Simulation summary

1. Hf₁₅SiO₃₂ (P1): hybrid DFT (HSE06) cell volume per atom 11.4 Å^3/atom
2. YPu₂F₈ (C2/m): r2SCAN+U electronic density of states at the Fermi level N(E_F) 0.64 per eV per atom